Calculated properties

In$_{4}$Al$_{2}$As$_{3}$Sb$_{3}$ (space group No. 156) | GGA-PBEsol (remark: without LO-TO splitting) | ω$_{max}$(Γ) 307 cm-1
ScGe$_{2}$ (scandium digermanide) (space group No. 141) | r²SCAN | plasma energy ħω_p 5.1 eV | rms Fermi velocity √⟨v_F²⟩ 0.68 ×10⁶ m/s | ω$_{log}$ 17 meV | λ-weighted rms phonon frequency √⟨ω²⟩ 20 meV | EPC constant λ × second moment of the phonon energy ⟨ω²⟩ 200 meV² | median phonon energy weighted by α²F(ω)/ω 17 meV